Simulation summary

r2SCAN gives Sr3TiNb4O15 (space group Pc) a calculated smallest direct gap of 3.16 eV.
HSE06 predicts that Ca3BCNBr2 (space group Pnma) has a calculated smallest direct gap of 3.15 eV and a bandgap calculated with spin–orbit coupling (SOC) of 3.15 eV.
HSE06 predicts that Ca2NdNbO6 (space group Pc) (remark: 4f levels left out) has a calculated smallest direct gap of 5.38 eV.
r²SCAN+rVV10 predicts that RbAuBr3 (space group C2/m) has a calculated smallest direct gap of 0.51 eV and a bandgap calculated with spin–orbit coupling (SOC) of 0.39 eV.